{"compound": "AgIn(SO4)2", "space_group": "No. 12", "system": "hydrogen interstitial (H_i)", "method": "r2SCAN with HSE06 band edges", "transition level ε(−/+) measured from the VBM [eV]": 3.01, "transition level ε(−/+) measured down from the CBM [eV]": 1.30}
{"compound": "ordered ZnTe0.5Se0.5", "space_group": "No. 160", "system": "tellurium interstitial (Te_i)", "method": "HSE06", "transition level ε(0/+) measured from the VBM [eV]": 0.05, "transition level ε(0/+) measured down from the CBM [eV]": 1.50}
{"compound": "CdGaSbSe", "space_group": "R3m", "system": "Se vacancy", "method": "r2SCAN+rVV10 with HSE06 band edges", "transition level ε(−/0) measured from the VBM [eV]": 0.94, "transition level ε(−/0) measured down from the CBM [eV]": 0.02, "transition level ε(2−/−) measured from the VBM [eV]": 0.96, "transition level ε(2−/−) measured down from the CBM [eV]": 0.01}
{"compound": "β-SiC", "system": "magnesium interstitial (Mg_i)", "method": "HSE06", "remark": "further charges may be stable", "transition level ε(+/2+) measured from the VBM [eV]": 2.06, "transition level ε(+/2+) measured down from the CBM [eV]": 0.17, "transition level ε(0/+) measured down from the CBM [eV]": 0.04}
{"compound": "MgHgCd2Se4", "space_group": "I-42m", "system": "Se vacancy", "method": "DD-RSH-CAM", "remark": "further charges may be stable", "transition level ε(0/2+) measured from the VBM [eV]": 1.44, "transition level ε(0/2+) measured down from the CBM [eV]": 0.67}
{"compound": "ordered Mg0.4Cd0.6Te0.2S0.8", "space_group": "No. 119", "system": "substitutional iron on the magnesium site (FeMg)", "method": "r2SCAN+rVV10 with HSE06 band edges", "transition level ε(0/+) measured from the VBM [eV]": 0.29, "transition level ε(0/+) measured down from the CBM [eV]": 1.48}
{"compound": "tetragonal BiOCl", "space_group": "P4/nmm", "system": "V on Bi's site", "method": "DD-RSH-CAM", "remark": "further charges may be stable", "transition level ε(+/2+) measured from the VBM [eV]": 0.62, "transition level ε(+/2+) measured down from the CBM [eV]": 3.44, "transition level ε(0/+) measured from the VBM [eV]": 1.13, "transition level ε(0/+) measured down from the CBM [eV]": 2.93, "transition level ε(−/0) measured from the VBM [eV]": 3.01}
{"compound": "Zr3SiO8", "space_group": "No. 121", "system": "substitutional niobium on the zirconium site (NbZr), Wyck. 4d, x/a = 0, y/b = 0.5, z/c = 0.25", "method": "r2SCAN with HSE06 band edges", "transition level ε(−/0) measured from the VBM [eV]": 4.44, "transition level ε(−/0) measured down from the CBM [eV]": 1.22}
{"compound": "Y2OS2", "space_group": "No. 14", "system": "yttrium vacancy (VY), site multiplicity 4, Wyckoff letter e, coordinates 0.08 0.14 0.32", "method": "r2SCAN with HSE06 band edges", "remark": "further charges may be stable", "transition level ε(+/3+) measured from the VBM [eV]": 0.47, "transition level ε(+/3+) measured down from the CBM [eV]": 3.11, "transition level ε(2−/+) measured from the VBM [eV]": 0.93, "transition level ε(2−/+) measured down from the CBM [eV]": 2.65, "transition level ε(3−/2−) measured from the VBM [eV]": 1.09, "transition level ε(3−/2−) measured down from the CBM [eV]": 2.49}
{"compound": "AlGeP", "space_group": "No. 156", "system": "substitutional sulfur on the phosphorus site (SP), Wyckoff position 1b at (1/3, 2/3, 0.08)", "method": "DD-RSH-CAM", "remark": "further charges may be stable", "transition level ε(0/+) measured from the VBM [eV]": 1.28, "transition level ε(0/+) measured down from the CBM [eV]": 0.04}
{"compound": "ordered AlSb0.75As0.25", "space_group": "No. 215", "system": "hydrogen interstitial (H_i)", "method": "HSE06", "transition level ε(−/+) measured from the VBM [eV]": 0.71, "transition level ε(−/+) measured down from the CBM [eV]": 0.73}
{"compound": "Hf3SnO8", "space_group": "P2", "system": "interstitial Hf", "method": "r2SCAN with HSE06 band edges", "remark": "further charges may be stable", "transition level ε(2+/4+) measured from the VBM [eV]": 2.99, "transition level ε(2+/4+) measured down from the CBM [eV]": 2.52}
{"compound": "Ba2CaWO6", "space_group": "I4/m", "system": "O vacancy, site 4e at 0 0 0.27", "method": "DD-RSH-CAM", "remark": "further charges may be stable", "transition level ε(+/2+) measured from the VBM [eV]": 4.53, "transition level ε(+/2+) measured down from the CBM [eV]": 1.05, "transition level ε(0/+) measured from the VBM [eV]": 4.86}
{"compound": "Cs2I4O11", "space_group": "No. 14", "system": "hydrogen interstitial (H_i)", "method": "HSE06", "transition level ε(−/+) measured from the VBM [eV]": 2.69, "transition level ε(−/+) measured down from the CBM [eV]": 1.64}
{"compound": "Ti2O(PO4)2", "space_group": "No. 2", "system": "substitutional vanadium on the titanium site, Wyckoff site 2i, x = 0.14, y = 0.38, z = 0.31", "method": "r2SCAN with HSE06 band edges", "transition level ε(0/+) measured from the VBM [eV]": 2.80, "transition level ε(0/+) measured down from the CBM [eV]": 1.99, "transition level ε(−/0) measured from the VBM [eV]": 3.72, "transition level ε(−/0) measured down from the CBM [eV]": 1.08}
{"compound": "β-Ga2O3", "system": "sulfur-sulfur pair (SO–SO)", "method": "PBE0", "transition level ε(0/2+) measured from the VBM [eV]": 2.50}